Formula & Symmetry & Functional & Result \\
\hline
In4GaAs5 & I-4m2 & MACE-MPA-0 (machine-learned potential) & unit-cell volume 570.7 Å³; number of formula units Z 2 \\
SrPbTi2O6 & Pmm2 & r²SCAN & unit-cell volume 123.7 Å³; number of atoms in the cell 10 \\
Mo4Ru2NiAl9 & P4mm & GGA-PBEsol & unit-cell volume (Z = 1) 229.9 Å³; volume per atom 14.37 Å³ \\
Ag2CdGeS2Te2 & C2 & GGA-PBEsol & unit-cell volume 419.5 Å³; number of atoms in the cell 16 \\